Crystal, Space group, Case, Functional, Remark, Result
Sc8Al2Sn, C2/m, -, r²SCAN, -, elastic constant C44 44.6 GPa; elastic constant C55 26.2 GPa; elastic constant C66 51.0 GPa; elastic constant C15 -15.5 GPa; elastic constant C25 24.3 GPa; elastic constant C35 -10.0 GPa
InY2Ag, P4/mmm, -, vdW-DF3-opt1, -, B0 71 GPa
Al2ZrO5, Pbam, -, r²SCAN, -, volume per atom 9.7 Å^3/atom
BaMnAgP, P4/nmm, -, r²SCAN, -, Vzz at the Ba nucleus -9.31 ×10²¹ V/m²; quadrupole asymmetry parameter for barium 0.00; magnitude of the Ba quadrupole coupling constant 53.1 MHz; highest-frequency Ba NQR line 26.6 MHz; Vzz at the Mn nucleus 1.63 ×10²¹ V/m²; quadrupole asymmetry parameter for manganese 0.00
GaAs (gallium arsenide), -, "sulfur substituting for arsenic, growth conditions giving the lowest defect formation energy", r2SCAN with HSE06 band edges, further charges may be stable, E_form (EF at midgap) 0.58 eV
Sr5Au2N2, C2/m, -, r2SCAN+rVV10, -, imaginary part of the interband dielectric function at 3 eV 4.6; imaginary part of the interband dielectric function at 5 eV 3.6
Fe3CoAs4, P21/m, -, r²SCAN, -, spin-spiral energy gain over the lowest collinear state 0.0 meV per magnetic atom; magnitude of the spin-spiral wave vector q 0 ° per nm; deviation from collinearity of the nearest mutually rotated spins in the spin spiral 0.00 °
Ca0.754Mg0.246O, Fm-3m, random solid solution, r²SCAN, -, ΔHf -3.08 eV per atom
V5Se4, C2/m, at T = 300 K, r²SCAN, "metallic, and in good metals electrons carry most of the heat; the lattice part leaves out scattering by electrons, so may be too high", phononic part of the thermal conductivity 7.6 W/mK; lattice thermal conductivity κl in the absence of isotopic disorder 7.8 W/mK; lattice thermal conductivity κL for 100 nm grains 4.9 W/mK; phonon thermal diffusivity Dph 3.6 mm²/s; volumetric specific heat at constant volume 2.09 MJ/(m³ K); anharmonic phonon linewidth as a percentage of phonon frequency (weighted by heat capacity) 0.65
La3O4Br, Cmcm, at T = 600 K, r²SCAN, -, median mean free path of heat carriers 4.5 nm; median group velocity vg of the heat carriers 2.0 km/s; thermal-conductivity-weighted median phonon lifetime 2.7 ps
C18H12N6O4Zn, C2, -, r2SCAN+rVV10 and r2SCAN, -, strongest infrared line wavenumber 1365 1/cm; IIR of the strongest band 1623 km/mol; IR intensity summed over all modes 7669 km/mol; largest ωLO among the polar modes 3232 1/cm
Zn3Ti2N4, I4/mmm, -, r²SCAN, -, magnetic moment per atom 0.00 μ_B/atom
ScMnSi2, Pbam, Te at infinite dilution, r²SCAN, it replaces Si; with a chemical potential of -0.14 eV for the replaced atom, heat of solution with respect to the pure elemental solute 0.50 eV
Pd20Ag3P6, Fm-3m, -, r²SCAN, -, shear modulus 40.1 GPa; E 111 GPa; Poisson's ratio σ 0.39; volumetric mass density 10.1 g/cc; bulk modulus 168 GPa; Ranganathan–Ostoja-Starzewski anisotropy index 0.04
KHIBr, Pm, -, r2SCAN+rVV10, -, area-normalized exfoliation energy 18.7 meV Å⁻²; exfoliation energy E_exf 102 meV per atom; exfoliation energy E_exf with the layer frozen at its bulk geometry 30.8 meV Å⁻²; ΔV_vac across the monolayer 1.16 eV; monolayer thickness between outermost atomic centers 4.00 Å
CuAuGa2Te4, I-42m, -, r2SCAN+rVV10, -, wavelength of the dip in reflectivity 630 nm; reflectance R(λ_dip) 31 %
Fm-3m Ag(110) on I4/mmm Bi2O2Te(103), -, -, r2SCAN+rVV10 with HSE06 band edges, this method failed a lab check: a barrier's change between two metals on one substrate, barrier height ΦBp 0.606 eV
La3BiTe2, P-3m1, -, r²SCAN, -, ΔHf -1.67 eV per atom
Ge4Se3S, P63mc, -, r2SCAN+rVV10, -, ΔHf -0.25 eV per atom
Pt(001) on top of Li2O(110), -, -, r2SCAN+rVV10, this method failed a lab check: a work of adhesion's change between two substrates, W_sep 1.69 J m-2; Wad (capped at 2γ_metal) 1.69 J m-2; Young's contact angle 109 °
Al(001) on BeO(11−20) (wurtzite structure), -, -, r2SCAN+rVV10, this method failed a lab check: a work of adhesion's change between two substrates, W_sep 0.330 J m-2; Wad (capped at 2γ_metal) 0.332 J m-2; Young's contact angle 136 °
Ti3GeO8, C222, Al on Ge's site, r2SCAN with HSE06 band edges, -, number of unpaired electrons in the +2 charge state 1; number of unpaired electrons in the +1 charge state 0.00; number of unpaired electrons in the -1 charge state 0.00
Sr2Ir3AgGe4, P-4m2, -, r²SCAN, -, hyperbolic spectral bandwidth Δ(ħω) 0.00 eV; average imaginary part of the interband relative permittivity (800–2500 nm) 44
TiW, Amm2, "(011) surface, ending in half a plane of Ti over Ti and 2 W and, on the other side, ending in half a plane of Ti over TiW", r²SCAN, -, mean E_surf 2.71 J m-2; mean direction-averaged surface stress (tensile positive) 2.7 N/m
Ni5GeP2, Immm, -, r²SCAN, -, plasma energy ħω_p 4.59 eV; √⟨v_F²⟩ 3.94 ×10⁵ m/s; figure of merit ρ0λ 10.3 ×10⁻¹⁶ Ω m²; lowest plasma frequency ωp 4.16 eV; plasma frequency along the direction where it is highest 5.25 eV; figure of merit ρλ along the optimal transport axis 8.59 ×10⁻¹⁶ Ω m²
LaPd5Au2, I4/mmm, -, r²SCAN, -, hyperbolic spectral bandwidth Δ(ħω) 0.00 eV; average imaginary part of the interband relative permittivity (800–2500 nm) 33
Ca8PdPt2, Cm, -, r²SCAN, -, Vzz at the Pd nucleus -4.26 ×10²¹ V/m²; quadrupole asymmetry parameter for palladium 0.97; magnitude of the Pd quadrupole coupling constant 68.0 MHz; highest-frequency Pd NQR line 18.1 MHz
YPtSn2, P4/nmm, -, r²SCAN, -, ε′(633 nm) 3.9; imaginary part of the dielectric function at 633 nm 19
RbMo2O4, P21/m, -, r²SCAN, -, magnetic moment per atom 0.00 μ_B/atom
BaCa8La2Y2Hf16Cu6Te12Se, P4/mmm, -, r²SCAN, -, volume per atom 26.1 Å^3/atom
NiPdP, P-62m, -, r²SCAN, -, average DOS within approximately ±0.2 eV of the Fermi level 0.621 states/eV per atom
KBe2H5, C2, -, r²SCAN, -, magnitude of the Be quadrupole coupling constant 0.607 MHz; highest-frequency Be NQR line 0.308 MHz